Computed values

According to r2SCAN, Sr2LaSi6 [P6/mmm, hexagonal] has a CIE L* of 80, a color coordinate a* of 4, a colour coordinate b* of 20 and a CIELAB chroma C* of 20.
According to r2SCAN+rVV10, Ta3CSe3 [R-3, rhombohedral] has a CIE L* of 72, a color coordinate a* of -3, a colour coordinate b* of -1 and a CIELAB chroma C* of 3.
At the r2SCAN level, Sr2CaAu4Sn3 [P-4m2, tetragonal] shows a CIE L* of 78, a color coordinate a* of 0.00, a colour coordinate b* of 0.00 and a CIELAB chroma C* of 1.
According to r2SCAN, YNb2Co2 [I4/mmm, tetragonal] has a CIE L* of 77, a color coordinate a* of -2, a colour coordinate b* of -5 and a CIELAB chroma C* of 5.
At the r2SCAN level, Ba2Zn4Ga3Al [P-4m2, tetragonal] shows a CIE L* of 78, a color coordinate a* of -1, a colour coordinate b* of -2 and a CIELAB chroma C* of 2.
At the r2SCAN level, La2Pd6AsP [Pmmn, orthorhombic] shows a CIE L* of 75, a color coordinate a* of -1, a colour coordinate b* of 6 and a CIELAB chroma C* of 6.
At the r2SCAN level, CaIr3B2 [P6/mmm, hexagonal] shows a CIE L* of 73, a color coordinate a* of -2, a colour coordinate b* of 2 and a CIELAB chroma C* of 3.
At the r2SCAN level, ZrPd5Al4 [P4/mmm] shows a CIE L* of 80, a color coordinate a* of 1, a colour coordinate b* of 30 and a CIELAB chroma C* of 30.
According to r2SCAN, Y4CuAu3 [Pmm2, orthorhombic] has a CIE L* of 82, a color coordinate a* of -4, a colour coordinate b* of 16 and a CIELAB chroma C* of 16.
According to r2SCAN, NiRhSn4 [I4/mcm] has a CIE L* of 78, a color coordinate a* of 1, a colour coordinate b* of 1 and a CIELAB chroma C* of 2.
At the r2SCAN level, Y3Cu9Zn2 [Immm, orthorhombic] shows a CIE L* of 83, a color coordinate a* of 2, a colour coordinate b* of 5 and a CIELAB chroma C* of 5.
According to r2SCAN, Ca2RuPtN [P4/mmm, tetragonal] has a CIE L* of 83, a color coordinate a* of 6, a colour coordinate b* of 14 and a CIELAB chroma C* of 16.